Simulation summary

crystal  space group  theory  elastic constant (C11) [GPa]  elastic constant (C12) [GPa]  elastic constant (C13) [GPa]  elastic constant (C22) [GPa]  elastic constant (C23) [GPa]  elastic constant (C33) [GPa]
monoclinic (NH4)2SrFe(CN)6·2H2O  C2/c, no. 15  r²SCAN+rVV10  50.1  29.3  30.1  53.4  33.1  47.2